crystal; symmetry; system; functional; remark; result
Au2SiS3; Cc; -; r2SCAN+rVV10; -; formation enthalpy -0.29 eV atom⁻¹
La2Cu7Ga3; P2/m; (001)-oriented surface; r2SCAN; -; γ_surf 1.14 J m⁻²
Nb(110) on PdGe(111); -; -; r2SCAN+rVV10; -; "work of separation (WoS) 3.89 J m⁻²; shortest interatomic distance across the interface 2.60 Å; Φ(Nb) − Φ(PdGe) -0.0627 eV"
Y3MgRh4; R-3m; -; r2SCAN; -; DOS at E_F 0.34 per eV per atom
glassy silicon calcium yttrium oxide (Ca/(Si+Ca+Y) = 0.17, Y/(Si+Ca+Y) = 0.11); -; -; r2SCAN+rVV10; "a learned potential made the glass; this method failed its lab check; its conductivities tend to be low"; "κ_AF at 300 K 0.783 W/(m·K); thermal diffusivity D at T = 300 K 0.418 mm²/s"
HgNi3O4; P63/mmc; -; r2SCAN+U; -; "maximum atomic magnetic moment μ_max 1.67 μ_B; saturation magnetisation μ_0M_s 0.00 T; magnetic energy difference ΔE = E_other − E_FM (lowest-energy other order) -69 meV per magnetic atom"
wurtzite GaN; P63mc; F on N's site next to O on N's site; HSE06; -; "metastable (+3/+2) thermodynamic transition level above the valence band edge 2.21 eV; metastable (+3/+2) thermodynamic transition level below the conduction band edge 0.99 eV; metastable (+2/+1) thermodynamic transition level above the valence band edge 1.87 eV; metastable (+2/+1) thermodynamic transition level below the conduction band edge 1.33 eV"
CoNi2Cu2Al5; P4mm; -; PET-OMat-S (machine-learned potential); -; bulk modulus 142 GPa
CuFe3PtNi; Pmm2; at p = 2.5 GPa; HSE06; -; calculated E_g 0.00 eV
strontium stannate (SrSnO3); Imma; Co-on-Sn substitution; r2SCAN with HSE06 band edges; "further charges may be stable; The perfect crystal gains by a distortion that a defect or a carrier set off in another calculation, so it is probably unstable at 0 K, and these numbers are for the undistorted form"; photoluminescence linewidth at 300 K for recombination of a conduction-band electron with the defect in charge state +1 0.52 eV
DyCl3; Cmcm; -; HSE06; 4f levels left out; calculated E_g 4.80 eV
PdPt4Ag; P4/mmm; -; r2SCAN; -; "shear modulus of elasticity 56.4 GPa; modulus of elasticity 156 GPa; Poisson's ratio ν 0.38; ρ_calc 17.8 g/cc; bulk modulus (K) 215 GPa"
2H-MoS2; P63/mmc; F on S's site next to N on S's site; HSE06; -; "association energy (energy cost of separating the pair) for (F_S–N_S)[0] formed from F_S[+1] + N_S[−1] 1.03 eV; association energy (energy cost of separating the pair) for (F_S–N_S)[−1] formed from F_S[0] + N_S[−1] 0.47 eV"
Au8Zn3Al2; Cmmm; -; r2SCAN; -; volume per atom 17.2 A^3/atom
Li2BeCl4; Pnma; -; r2SCAN; -; static relative permittivity 7.6
Sr2MgH6; P-3m1; Er on Sr's site; r2SCAN with HSE06 band edges; "further charges may be stable; 4f levels left out"; "(+1/0) thermodynamic transition level above the valence band edge 3.06 eV; (+1/0) thermodynamic transition level below the conduction band edge 0.66 eV"
La5V2O12; C2; -; PBEsol+U; signs depend on the cell's orientation; "e34 coefficient 0.65 C/m2; e36 coefficient -0.14 C/m2"
La438 (La4Ni3O8); I4/mmm; -; r2SCAN+U; -; "La phonon band center 134 1/cm; Ni phonon band center 202 1/cm; O phonon band center 354 1/cm"
Hf2Ti2P5; C2/m; -; r2SCAN; -; "ρ_calc 6.159 g/cc; average nearest-neighbour interatomic distance 2.501 Å; a-axis lattice constant 11.29 Å; length of lattice vector b 5.110 Å; cell length c 7.946 Å; conventional unit-cell parameter β 134.4 °"
ordered Cr2Se1.5S1.5; R3; -; r2SCAN and PBEsol+U; -; "maximum thickness-shear-mode (TSM) coupling coefficient k² 0.1 %; maximum e_31,f 0.14 C/m2; (e_31,f²/ε)_max 0.1 GPa"
ordered AlP0.6As0.2Sb0.2; R3m; -; MACE-MPA-0 (machine-learned potential); -; volume per atom 22.7 A^3/atom
ordered Hf0.25Zr0.75C; R-3m; N-on-C substitution (next to 6 Zr), 1 in every 16 substituted; HSE06; -; electronic DOS in a window of about ±0.4 eV centered on the Fermi energy 0.109 states/eV per atom
Mg2Zn5; Ibam; -; r2SCAN; -; "interband ε_2 at 0.5 eV 145; interband ε_2 at 0.75 eV 83; interband ε_2 at 1 eV 46; interband ε_2 at 1.25 eV 39; interband ε_2 at 1.5 eV 34; interband ε_2 at 2 eV 34"
Pd4BiAs2; P42/mnm; -; r2SCAN; -; "arsenic 4s occupation number per atom 1.7; occupied As 4s band center relative to the Fermi level -11.71 eV; arsenic 4p occupation number per atom 3.5; occupied As 4p band center relative to the Fermi level -4.47 eV"